Y3LuGa4 (Cm) by HSE06 hybrid DFT → cell volume 379.6 Å³, number of atoms in the cell 16
LiF (P6₃/mmc) by HSE06 hybrid DFT → cell volume (Z = 2) 37.80 Å³